Simulation summary

| crystal | space group | method | magnetic moment [μB per formula unit] |
|---|---|---|---|
| tetragonal Pd5MgS | No. 123 | DFT (r2SCAN) | 0.00 |